Calculated properties

| Compound | Space group | Theory | Result |
|---|---|---|---|
| SrLu2HfO6 | No. 148 | LAK | volume of the unit cell (hexagonal axes, Z = 3) 457.1 Å³; volume per atom 15.24 Å³ |
| UFe3B2 | No. 191 | rSCAN | volume of the unit cell 62.49 Å³; number of formula units Z 1 |
| Y2Au3Al6 | P-62m | DFT (r2SCAN) | volume of the unit cell 216.7 Å³; number of atoms in the cell 11; volume per atom 19.70 Å³ |
| Nb2MoVO8 | Pm | DFT (PBEsol) | volume of the unit cell 132.1 Å³; number of atoms in the cell 12 |